OFR2 gives IrRu$_3$ (P6$_3$/mmc, hexagonal) a unit-cell volume (Z = 2) of 108.5 Å³.

r2SCAN+rVV10 gives GaB$_2$N$_3$ (Cmcm, orthorhombic) a unit cell volume of 235.0 Å³, a number of atoms in the cell of 24 and a volume per atom of 9.793 Å³.

r2SCAN+D4 predicts that Zr2I3Br3 (P-62m) has a volume of the unit cell of 293.8 Å³, a number of atoms in the cell of 8 and a volume per atom of 36.73 Å³.

r2SCAN predicts that SnGe$_4$Si (I$\bar{4}$m2, tetragonal) has a volume of the unit cell of 290.1 Å³, a number of formula units Z of 2 and a volume per atom of 24.18 Å³.